Computed values

HSE06 fit to orders, Monte Carlo run on SrFe2O4 in P2_1, couplings: orders-hse06, transition: Néel, kelvin: 300 (remark: classical, and 971 K with the quantum factor) finished: T_N from exchange constants fitted to HSE06 energies of spin configurations = 693 K